Calculations on Pr2(C2O4)(HPO3)2·4H2O (P-1, #2) with r²SCAN yield a stiffness matrix element C44 of 14.3 GPa, a stiffness matrix element C55 of 13.2 GPa, a stiffness matrix element C66 of 20.3 GPa, a stiffness matrix element C14 of -0.9 GPa, a stiffness matrix element C15 of 6.6 GPa and a stiffness matrix element C16 of -7.9 GPa.